DFT results

| compound | space group | case | functional | remark | result |
|---|---|---|---|---|---|
| tetragonal germanium dioxide | - | Ge self-interstitial (Ge$_{\mathrm{i}}$), growth conditions giving the lowest defect formation energy | r²SCAN with HSE06 band edges | further charges may be stable | formation energy in the 0 charge state with the Fermi level at the valence band maximum 7.79 eV |
| BaMg$_{2}$P$_{2}$O$_{8}$ | R$\bar{3}$ | holes in the valence band | HSE06+SOC | - | thermoelectric power (TEP) at 900 K with doping of 1e+18 per cubic centimetre 840 μV K⁻¹; thermoelectric power (TEP) at 900 K with doping of 1e+19 per cubic centimetre 641 μV K⁻¹; thermoelectric power (TEP) at 900 K with doping of 1e+20 per cubic centimetre 443 μV K⁻¹; thermoelectric power (TEP) at 900 K with doping of 1e+21 per cubic centimetre 246 μV K⁻¹ |
| ZnPtCaGe$_{2}$ | I$\bar{4}$m2 | - | r2SCAN meta-GGA | - | average atomic basin volume of calcium from Bader analysis 13.8 Å3; average atomic basin volume of platinum from Bader analysis 24.2 Å3; average atomic basin volume of zinc from Bader analysis 14.2 Å3; average atomic basin volume of germanium from Bader analysis 20.3 Å3 |
| NpLaLi$_{2}$F$_{8}$ | I$\bar{4}$ | - | r2SCAN meta-GGA | - | Np spin moment magnitude (with SOC) 3.36 μ_B |
| chalcopyrite magnesium germanium arsenide | - | - | r2SCAN meta-GGA | signs depend on the cell's orientation | ionic part of the EO coefficient r$_{63}$ 0.97 pm/V; ionic part of the EO coefficient r$_{41}$ 0.80 pm/V |
| Na$_{2}$RbBO$_{3}$ | Pmmn | Pr substituting for Na (Pr$_{\mathrm{Na}}$) | r²SCAN with HSE06 band edges | further charges may be stable | zero-phonon line for hole capture in charge state +1 3.56 eV; lattice relaxation energy for hole capture by the +1 charge state 1.07 eV; mean phonon energy ħω for hole capture at q = +1 57 meV; Huang–Rhys factor (lower bound) for hole capture in the +1 charge state 18.7; classical activation barrier to radiationless hole capture at a centre of charge +1 1.45 eV; luminescence band maximum for radiative capture of a hole by the defect with charge +1 2.49 eV |
| AlFeRuRe | F$\bar{4}$3m | - | DFT (PBEsol) | without LO-TO splitting | highest Γ-point phonon frequency 326 1/cm |
| MgBr$_{2}$ (0001) on CeO$_{2}$ (111) | - | - | r²SCAN+rVV10 with HSE06 band edges | - | hole barrier from MgBr$_{2}$ into CeO$_{2}$ -1.12 eV; electron barrier from CeO$_{2}$ into MgBr$_{2}$ 0.860 eV |
| pyrite-type lead dioxide(111) surface | Pa$\bar{3}$ | - | r2SCAN meta-GGA | - | surface energy σ 0.86 J/m^2 |
| SrSnGeO5 | C2/c | - | r2SCAN meta-GGA | - | V/N 13.5 Å^3/atom |
| Chevrel-phase Mo$_{6}$YbS$_{8}$(11$\bar{2}$0) surface | - | terminated by half a layer of S over half a layer of S and Mo | r2SCAN meta-GGA | - | surface energy σ 0.54 J/m^2 |
| SmBi | Fm-3m | - | r²SCAN+rVV10 | metallic, and in good metals electrons carry most of the heat | electronic thermal conductivity at 300 K from the Wiedemann–Franz law (r2SCAN) 28 W/m·K; bulk-to-shear modulus ratio 1.65; longitudinal sound velocity 3.42 km/s; sound velocity v$_{T}$ (shear mode) 1.98 km/s; average speed of sound 2.20 km/s; θ$_{D}$ 205 K; minimum lattice thermal conductivity κ$_{min}$ 0.40 W/m·K |
| BaLaAgSe2S | Cmcm | Ag vacancy | HSE06 hybrid DFT | - | (+1/-1) CTL above the VBM 0.59 eV; (+1/-1) CTL below the CBM 1.72 eV |
| La$_{3}$AsN$_{2}$ | Pmmn | - | r2SCAN meta-GGA | - | magnetization M 0.00 Bohr magnetons per atom |
| Dy2ZrS5 | Pnma | - | HSE06 hybrid DFT | 4f levels left out | theoretical minimum direct band gap 2.01 eV; theoretical band-gap energy (incl. SOC) 1.98 eV |
| ZrMgN$_{2}$ | R$\bar{3}$m | at a temperature of 300 K | r2SCAN meta-GGA | - | lattice thermal conductivity κ$_{L}$ of an individual 100 nm crystallite along the a axis 12 W/m·K; b-axis lattice thermal conductivity of a single 100 nm grain 12 W/m·K; κ$_{L}$ along c in a single 100 nm grain 5.8 W/m·K |
| YSi/AlP (001) Schottky contact | - | - | r2SCAN meta-GGA | - | interfacial energy σ 0.05 J/m^2 |
| CaInBi2 | P4/mmm | - | r²SCAN+rVV10 | - | bulk modulus K 46 GPa |
| AgNa$_{2}$Sb | Cmcm | holes in the valence band | r²SCAN+SOC | The undoped crystal's own electrons and holes change the coefficient by 10 μV/K or more up to 10¹⁸ per cm³ at 900 K, and the second set's often at heavier doping and lower temperature too. Those values hang on the gap, and on giving electrons and holes the same relaxation time. r2SCAN usually makes a gap too narrow. HSE06 gives these bands a gap of 0.99 eV | thermoelectric power (TEP) at 900 K with doping of 1e+18 per cubic centimetre 285 μV K⁻¹; thermoelectric power (TEP) at 900 K with doping of 1e+19 per cubic centimetre 500 μV K⁻¹; thermoelectric power (TEP) at 900 K with doping of 1e+20 per cubic centimetre 319 μV K⁻¹; thermoelectric power (TEP) at 900 K with doping of 1e+21 per cubic centimetre 165 μV K⁻¹ |
| AlYO$_{2}$S | P4mm | - | r²SCAN shifted to the HSE06 gap | - | direct absorption edge (α = 1 μm⁻¹) 5.21 eV; theoretical excess of the optical onset over the energy gap 0.54 eV; direct absorption edge (α = 10 μm⁻¹) 5.59 eV; linear absorption coefficient (direct transitions, 589 nm) 0.00 per μm; maximum theoretical PV efficiency for a 0.5-micrometer-thick absorber (direct absorption only) 0.0 % |
| AlRhLu | Pnma | - | r2SCAN meta-GGA | - | elastic stiffness constant C$_{44}$ 67.2 GPa; elastic stiffness constant C$_{55}$ 43.0 GPa; elastic stiffness constant C$_{66}$ 39.9 GPa |
| Ce$_{2}$Te$_{5}$ | Cmcm | - | r²SCAN+rVV10 | - | Ce spin moment magnitude (with SOC) 0.98 μ_B; net spin moment μ$_{S}$ from a spin-orbit calculation 1.94 μB per formula unit |
| Sc5Sb2P | Pnma | - | r2SCAN meta-GGA | - | principal EFG component V$_{zz}$ at the Sb site -5.83 ×10²¹ V/m²; (V$_{xx}$ − V$_{yy}$)/V$_{zz}$ at the Sb site 0.59; magnitude of the Sb quadrupole coupling constant 76.6 MHz; highest NQR transition frequency for Sb 21.7 MHz; principal EFG component V$_{zz}$ at the P site 1.97 ×10²¹ V/m²; (V$_{xx}$ − V$_{yy}$)/V$_{zz}$ at the P site 0.60 |
| Ti$_{4}$PbO$_{9}$ | C2 | - | r2SCAN meta-GGA | - | wavenumber of the lowest-lying optical phonon at the Brillouin zone centre (negative if imaginary) 44.76 1/cm |